Calculations on GaZr4S8 [R-3m] with r²SCAN+rVV10 yield a shear modulus of elasticity of 30.0 GPa, an E of 64.9 GPa, a Poisson's coefficient ν of 0.08, a density of 3.85 g cm⁻³, a hydrostatic bulk modulus of 19.1 GPa and a universal elastic anisotropy index of 2.6.